First-principles data

At the r2SCAN level, Ag8InAl2 in P-1 shows an energy above hull of 56 meV/atom, a cohesive energy of 2.97 eV/atom, a states at Fermi level of 0.25 per eV per atom, an unenhanced Sommerfeld coefficient of 6.4 mJ/(mol K²) and a density of 8.75 g/cm³.
At the r2SCAN level, Y3ThP4 in Cmmm shows an energy above hull of 2 meV/atom, a cohesive energy of 5.83 eV/atom, a states at Fermi level of 0.21 per eV per atom, an unenhanced Sommerfeld coefficient of 4.00 mJ/(mol K²), a density of 5.49 g/cm³ and a formation energy with spin-orbit coupling of -1.854 eV/atom.